Calculated properties

NbP in I41md by r²SCAN => thermal pressure at 300 K (a) 3.3 MPa/K, thermal pressure at 300 K (b) 3.3 MPa/K, thermal pressure at 300 K (c) 3.0 MPa/K
benitoite-type BaSi$_4$O$_9$ by r²SCAN => thermal pressure at 300 K (a) 1.5 MPa/K, thermal pressure at 300 K (b) 1.5 MPa/K, thermal pressure at 300 K (c) 0.53 MPa/K
SrPdIn$_2$ in No. 63 by r²SCAN => thermal pressure at 300 K (a) 3.2 MPa/K, thermal pressure at 300 K (b) 2.4 MPa/K, thermal pressure at 300 K (c) 2.8 MPa/K